First-principles data

At the r2SCAN+U level, Sr8CuW3O18 (P-1) shows an atomic volume of 14.2 Å³/atom.